Calculated properties

compound	symmetry	theory	remark	result
ZrTi4WO13	C2/m	r2SCAN+rVV10	-	unit cell volume 908.2 Å³; number of formula units Z 4; volume per atom 11.95 Å³
cubic rubidium barium osmium oxide Rb2BaOsO6	Fm-3m	r2SCAN	-	unit cell volume (Z = 4) 706.0 Å³
CaFe4Sb12 skutterudite	-	optB88-vdW	-	unit cell volume 782.3 Å³; number of atoms in the cell 34
orthorhombic barium calcium magnesium phosphide BaCaMg4P4	Cmme	HSE06	-	unit cell volume (40 atoms) 907.9 Å³
tetragonal yttrium hafnium arsenide YHfAs	P4/nmm	r2SCAN-L	-	unit cell volume 131.6 Å³; number of formula units Z 2; volume per atom 21.94 Å³
ZrTeS4	P2/m	MACE-MPA-0+D3(BJ) (machine-learned potential)	-	unit cell volume 141.7 Å³; number of formula units Z 1
cubic cesium silver gallium chloride Cs2AgGaCl6	Fm-3m	PET-MAD-S 1.6 (machine-learned potential)	-	unit cell volume 1087 Å³; number of atoms in the cell 40
orthorhombic Sc-Ti-Cu compound Sc2TiCu3	Cmmm	PBEsol	-	unit cell volume 188.0 Å³; number of formula units Z 2
tetragonal strontium lanthanum selenide SrLa5Se8	I-4	r2SCAN+rVV10	-	unit cell volume 750.4 Å³; number of atoms in the cell 28
tetragonal Pt-Sn compound Pt4Sn	I4/m	r2SCAN	-	unit cell volume 161.9 Å³; number of formula units Z 2; volume per atom 16.19 Å³
monoclinic iridium cobalt silicide IrCoSi	Pm	r2SCAN+rVV10	doubtful	unit cell volume 146.7 Å³; number of formula units Z 4
triclinic C26H36Cd2N2S6	P-1	r2SCAN+rVV10	-	unit cell volume (Z = 1) 792.7 Å³
orthorhombic Hf-Ta-Mo compound HfTa5Mo6	Immm	r2SCAN	-	unit cell volume 404.4 Å³; number of formula units Z 2; volume per atom 16.85 Å³
Nb5Mo3	P4/mmm	r2SCAN	-	unit cell volume 136.2 Å³; number of formula units Z 1
IrNiGeSi	Pm	PBE	-	unit cell volume 114.2 Å³; number of formula units Z 2
B2 PdAl	Pm-3m	OFR2	-	unit cell volume 28.14 Å³; number of atoms in the cell 2
tetragonal Mg-Hg compound MgHg2	I4/mmm	PBE	-	unit cell volume (Z = 2) 136.9 Å³; volume per atom 22.81 Å³
trigonal Pd-Au-Cu-Sn compound Pd2AuCuSn4	P-3m1	HSE06	-	unit cell volume 162.5 Å³; number of formula units Z 1
monoclinic ordered Sb2Se0.5Te2.5	C2/m	LDA	-	unit cell volume (20 atoms) 627.8 Å³
rhombohedral Gd-Y-Pt-Bi compound GdYPt2Bi2	R3m	PET-OMat-S (machine-learned potential)	-	unit cell volume (hexagonal axes, 18 atoms) 464.4 Å³
Cs2MnRhH6	P-3m1	r2SCAN	-	unit cell volume (Z = 1) 181.7 Å³; volume per atom 18.17 Å³
orthorhombic MnPtGe2O6	Cmmm	r2SCAN	-	unit cell volume 209.2 Å³; number of formula units Z 2
PdPtSbCd	P3m1	PBE	-	unit cell volume 83.11 Å³; number of atoms in the cell 4; volume per atom 20.78 Å³
nickeline (nickel arsenide)	P6_3/mmc	LDA	-	unit cell volume 54.03 Å³; number of atoms in the cell 4; volume per atom 13.51 Å³